DFT results

With DFT (r2SCAN), we obtain for Ca<sub>5</sub>In (P-1, no. 2) a volume of the unit cell of 224.9 Å³ and a number of formula units Z of 1. Calculations on Mg<sub>2</sub>Zn<sub>2</sub>SeS<sub>3</sub> (C2, no. 5) with DFT (r2SCAN) yield a volume of the unit cell of 350.4 Å³ and a number of atoms in the cell of 16. Calculations on TaV<sub>5</sub>C<sub>4</sub> (C2/m, no. 12) with DFT (r2SCAN) yield a volume of the unit cell of 216.2 Å³ and a number of atoms in the cell of 20. With AM05, we obtain for Cs<sub>2</sub>PdTeSe (Pmc2<sub>1</sub>, no. 26) a volume of the unit cell of 351.3 Å³ and a number of atoms in the cell of 10. Calculations on stannite Cu<sub>2</sub>CdSnSe<sub>4</sub> with BEEF-vdW yield a volume of the unit cell of 418.1 Å³ and a number of formula units Z of 2. Calculations on YRh<sub>2</sub>Si<sub>2</sub> (I4/mmm, no. 139) with DFT-PBEsol yield a volume of the unit cell of 159.7 Å³, a number of atoms in the cell of 10 and a volume per atom of 15.97 Å³. With DFT-PBEsol, we obtain for Pb<sub>2</sub>CdSeS<sub>2</sub> (C2/c, no. 15) (remark: doubtful: it relaxed to a cell whose proportions differ from the given one's by over 8%) a volume of the unit cell of 591.4 Å³ and a number of atoms in the cell of 24. With r²SCANh, we obtain for Y<sub>12</sub>Bi<sub>3</sub>PO<sub>28</sub> (C2/m, no. 12) a volume of the unit cell (Z = 2) of 1160 Å³ and a volume per atom of 13.18 Å³.